First-principles data

compound & symmetry & theory & result \\
\hline
AuCa$_2$Sn & P4/mmm & r2SCAN & unit cell volume (Z = 1) 102.9 Å³; volume per atom 25.72 Å³ \\
BaAu2Se2 & I4/mmm & PBE+D3 & unit cell volume 240.2 Å³; number of formula units Z 2 \\
tetraberyllium boride & P4/nmm & optB88-vdW & unit cell volume 78.10 Å³; number of atoms in the cell 10; volume per atom 7.810 Å³ \\
BiCa$_4$O$_{13}$P$_3$ & P2$_1$/m & r2SCAN & unit cell volume (Z = 2) 535.1 Å³; volume per atom 12.74 Å³ \\
Ag$_2$O$_4$Zn & I4$_1$/a & PBEsol & unit cell volume (28 atoms) 319.5 Å³ \\
CaPdCuGa & R3m & r2SCAN & unit cell volume (hexagonal axes) 237.4 Å³; number of formula units Z 3 \\
silicon diphosphide & Pnma & HSE06 & unit cell volume (12 atoms) 248.2 Å³; volume per atom 20.68 Å³ \\
AgAsO$_2$ & Pbca & r2SCAN & unit cell volume 542.1 Å³; number of atoms in the cell 32; volume per atom 16.94 Å³ \\